Task: estimate the r2SCAN+rVV10 result for cubic sodium nickel fluoride (space group Pm-3m, cubic).
Answer: magnetic moment 0.00 μB per formula unit

Task: estimate the r2SCAN+rVV10 result for RbAu2 (space group P6/mmm).
Answer: net moment 0.00 μB/formula unit

Task: estimate the r2SCAN+rVV10 result for NaPdPCl6 (space group P1).
Answer: total magnetic moment 0.00 μB/formula unit

Q: What does r2SCAN give for ScNi5P2 (space group Immm)?
A: The M_tot per f.u. is 0.97 μB.

Task: estimate the PBE+U result for spinel zinc thiochromite.
Answer: total spin moment 6.00 μB/formula unit

Task: estimate the LDA result for hexagonal Zr3FeCo2Ga3 (space group P-62m, hexagonal).
Answer: M_tot per f.u. 0.43 μB

Q: What does r2SCAN give for cubic Ba2CrOsO6 (space group Fm-3m, cubic)?
A: The total spin moment is 0.00 μB per formula unit.

Task: estimate the HSE06 result for MnCoF6 (space group R-3) (remark: not the ground state).
Answer: magnetic moment per formula unit 6.0 μB

Task: estimate the LDA result for paraelectric hexagonal YMO (remark: other calculations of this phase find no net moment).
Answer: total magnetic moment 3.86 μB per formula unit

Q: What does r2SCAN+U give for Np(SeO3)2 (space group P21/c)?
A: The total magnetic moment is 3.00 μB per formula unit.

Q: What does r2SCAN give for B2 iron rhodium?
A: The M_tot per f.u. is 4.37 μB.

Task: estimate the r2SCAN result for hexagonal LuCdAl (space group P63mc, hexagonal).
Answer: magnetic moment per formula unit 0.00 μB

Task: estimate the MS-B86bl result for cubic Ba2CoPO6 (space group Fm-3m, cubic) (remark: another spin order may be lower).
Answer: total spin moment 4.0 μB/formula unit

Q: What does r2SCAN give for orthorhombic LaCoCu4 (space group Cmmm, orthorhombic)?
A: The total magnetic moment is 0.00 μB per formula unit.

Task: estimate the HSE06 result for tetragonal VNbN2 (space group P4/mmm, tetragonal) (remark: another spin order may be lower).
Answer: net moment 2.38 μB/formula unit

Q: What does r2SCAN+U give for dwornikite (NiSO4·H2O)?
A: The magnetic moment is 0.00 μB per formula unit.

Task: estimate the r2SCAN result for orthorhombic lanthanum monogermanide (space group Cmcm, orthorhombic).
Answer: net magnetic moment 0.00 μB per formula unit

Q: What does r2SCAN give for hexagonal tantalum monoboride (space group P63/mmc, hexagonal)?
A: The magnetic moment is 0.00 μB/formula unit.

Q: What does r2SCAN+U+rVV10 give for orthorhombic Co2HfSnO6 (space group Pna21, orthorhombic) (remark: the magnetic order is undecided)?
A: The total magnetic moment is 0.00 μB/formula unit.

Q: What does r2SCAN give for orthorhombic Sr2Fe3O6Cl (space group Fmm2, orthorhombic)?
A: The net magnetic moment is 0.00 μB per formula unit.

Q: What does r2SCAN+U give for rhombohedral SrFeF6 (space group R-3m, rhombohedral)?
A: The net moment is 4.0 μB/formula unit.

Q: What does r2SCAN give for cubic LiNiGa2 (space group Fm-3m, cubic)?
A: The total spin moment is 0.00 μB per formula unit.

Task: estimate the r2SCAN result for BeW6O12 (space group R3).
Answer: magnetic moment per formula unit 0.00 μB

Q: What does HSE06 give for NbV3O8 (space group Pm) (remark: another spin order may be lower)?
A: The total spin moment is 4.00 μB per formula unit.